We ran Ziman's formula (on r²SCAN's electron-phonon coupling, with PBEsol's spin-orbit correction) on AuSb3 (R-3m) and found that its temperature coefficient of the phonon-limited resistivity at 300 K (r2SCAN, with any spin-orbit correction) is 0.340 % per K.

When Y2PPo (I41/amd) (spin-orbit: if heavy) is calculated with Ziman's formula (on r²SCAN's electron-phonon coupling, with PBEsol's spin-orbit correction), the temperature coefficient of the phonon-limited resistivity at 300 K (r2SCAN, with any spin-orbit correction) is 0.348 % per K.

When CsIr2As2 (I4/mmm) (spin-orbit: if heavy) is calculated with Ziman's formula (on r²SCAN's electron-phonon coupling, with PBEsol's spin-orbit correction), the temperature coefficient of the phonon-limited resistivity at 300 K (r2SCAN, with any spin-orbit correction) is 0.355 % per K.

We ran Ziman's formula (on r²SCAN's electron-phonon coupling, with PBEsol's spin-orbit correction) on Ca2GaSn (Amm2) and found that its temperature coefficient of the phonon-limited resistivity at 300 K (r2SCAN, with any spin-orbit correction) is 0.352 % per K.